- calcium-ferrite-type Co2CaO4, O vacancy (V_O), Wyckoff position 4c at (0.08, 0.25, 0.57), growth conditions giving the defect its lowest formation energy: r2SCAN with HSE06 band edges charge-state +1 formation energy (E_F at the VB maximum) 0.50 eV, charge-state 0 formation energy (E_F at the VB maximum) 2.27 eV, charge-state -1 formation energy (E_F at the VB maximum) 4.56 eV
- MgCu2SiS4 in I-42m, #121, substitutional Mn impurity at the Mg site (Mn_Mg), at the allowed chemical potentials that minimize its formation energy: r2SCAN with HSE06 band edges charge-state -1 formation energy (E_F at the VB maximum) 2.79 eV, charge-state -2 formation energy (E_F at the VB maximum) 6.59 eV
- MgGeP2 in I-42d, Li on Mg's site, in the growth that favours it most: r2SCAN with HSE06 band edges (remark: further charges may be stable) charge-state +2 formation energy (E_F at the VB maximum) 2.41 eV, charge-state +1 formation energy (E_F at the VB maximum) 1.96 eV, charge-state 0 formation energy (E_F at the VB maximum) 1.65 eV, charge-state -1 formation energy (E_F at the VB maximum) 1.77 eV
- Rb2(OH)Br in P21/m, Br vacancy, in the growth that favours it most: r2SCAN+rVV10 with HSE06 band edges charge-state +1 formation energy (E_F at the VB maximum) -3.43 eV, charge-state 0 formation energy (E_F at the VB maximum) 0.32 eV, charge-state -1 formation energy (E_F at the VB maximum) 5.39 eV
- GaAgSiSe4 in I-4, #82, substitutional P impurity at the Si site (P_Si), at the allowed chemical potentials that minimize its formation energy: r2SCAN+rVV10 with HSE06 band edges charge-state +1 formation energy (E_F at the VB maximum) -0.47 eV, charge-state 0 formation energy (E_F at the VB maximum) 1.11 eV, charge-state -1 formation energy (E_F at the VB maximum) 2.90 eV
- Cu2MgSiSeS3 in Cm, N on Se's site, in the growth that favours it most: r2SCAN with HSE06 band edges (remark: further charges may be stable) charge-state 0 formation energy (E_F at the VB maximum) 2.61 eV, charge-state -1 formation energy (E_F at the VB maximum) 3.23 eV
- Bi2Cs3Br9 in P-3m1, #164, Cs vacancy (V_Cs), 1a site (0, 0, 0), most favorable growth conditions for the defect: r2SCAN+rVV10 with HSE06 band edges (remark: further charges may be stable) charge-state -1 formation energy (E_F at the VB maximum) 2.23 eV
- CdGeN2 in I-42d, #122, substitutional Mn impurity at the Ge site (Mn_Ge), atomic chemical potentials pinned by the products of host decomposition: r2SCAN with HSE06 band edges charge-state 0 formation energy (E_F at the VB maximum) 1.63 eV, charge-state -1 formation energy (E_F at the VB maximum) 4.06 eV
- orthorhombic BeSiN2, interstitial N (N_i), at the allowed chemical potentials that minimize its formation energy: r2SCAN with HSE06 band edges charge-state -3 formation energy (E_F at the VB maximum) 21.43 eV
- Y4N2S3 in Pnnm, #58, substitutional Er impurity at the Y site (Er_Y), 4g site at (0.21, 0.44, 0), under growth conditions most favorable to the defect: r2SCAN with HSE06 band edges charge-state +4 formation energy (E_F at the VB maximum) -1.18 eV, charge-state +3 formation energy (E_F at the VB maximum) -1.30 eV, charge-state +1 formation energy (E_F at the VB maximum) -0.12 eV, charge-state 0 formation energy (E_F at the VB maximum) 0.17 eV
- LaS2 in Pnma, #62, substitutional As impurity at the S site (As_S), Wyckoff position 4c at (0.39, 0.25, 0.14), growth conditions giving the defect its lowest formation energy: r2SCAN with HSE06 band edges (remark: further charges may be stable) charge-state +1 formation energy (E_F at the VB maximum) 0.77 eV, charge-state -1 formation energy (E_F at the VB maximum) 1.53 eV
- ThNBr in P4/nmm, #129, N vacancy (V_N), at the allowed chemical potentials that minimize its formation energy: r2SCAN+rVV10 with HSE06 band edges (remark: further charges may be stable) charge-state +3 formation energy (E_F at the VB maximum) -6.17 eV, charge-state +2 formation energy (E_F at the VB maximum) -4.91 eV, charge-state +1 formation energy (E_F at the VB maximum) -2.73 eV